{"formula": "La6Sb5Te", "sg": "C2/m", "xc": "r²SCAN+rVV10", "worst-axis resistivity scaling figure of merit ρ_0 × λ [×10⁻¹⁶ Ω m²]": 47.4}
{"formula": "zinc-blende BePo", "case": "(110) surface plane", "xc": "r²SCAN", "surface electron affinity E_ea calculated with a semilocal XC functional [eV]": 2.88, "surface ionization potential (semilocal DFT) [eV]": 4.85}